formula & space group & case & method & remark & result \\
\hline
Y$_{2}$ScRh$_{3}$Ni$_{3}$In$_{3}$ & No. 44 & - & DFT-r2SCAN & - & density of states within about 0.4 eV of the Fermi level 0.636 states/eV per atom; highest zone-centre vibration of the computed cell 235.6 cm⁻¹; energy of mixing from ScRhNiIn and YRhNiIn in the F-43m structure 1.102 meV/atom \\
Sr (111)/TiAl-terminated Ti$_{3}$AlC (001) & - & - & r²SCAN+rVV10 & - & work of separation 1.40 J/m²; work of adhesion (at most twice the metal's surface energy) 0.86 J/m²; contact angle 0 degrees; spacing 2.91 Å \\
cadmium(II) sulfide (10$\bar{1}$0) & No. 186 & half a plane of CdS termination above CdS & r²SCAN+rVV10 & - & filled surface states above valence top 1.07 eV; tensile surface stress averaged over directions -0.3 N/m \\
Fe-Co compound FeCo$_{7}$ & No. 123 & - & DFT-r2SCAN & - & magnetisation 2.07 T; spin polarisation at Fermi level -60 % \\
TlCr(SO4)2 & C2/m & - & r²SCAN+U & - & electron mass (along b) 4.7 m_e; electron mass (at 10° from [10−1]) 8.7 m_e; electron mass (at 9° from [101]) 41 m_e \\
Ti7Cr6 & R-3m & (10-11) surface, 12.3 Å film & DFT-r2SCAN & - & mean distance to the nearest neighbour 2.457 Å; distance between the film's outermost nuclei 11.60 Å; shortest distance between two atoms 1.941 Å \\
β′-molybdic oxide & - & wavelength: 355, thickness: 2000, diameter: 50, bias: 3, gap: HSE06, bands: semilocal, permittivity: 178 & HSE06, with r²SCAN's spin-orbit correction & with an input set by hand & calculated band gap in the photodiode 2.83 eV \\
rubidium strontium neptunium sulfide Rb$_{2}$SrNpS$_{4}$ & No. 10 & - & r²SCAN+rVV10 shifted to the HSE06 gap & - & calculated onset above band gap 0.37 eV; onset of direct absorption at 10 per μm 3.26 eV; direct absorption at 589 nm 0.00 per μm; efficiency of an ideal solar cell 0.5 μm thick by direct absorption 6.8 % \\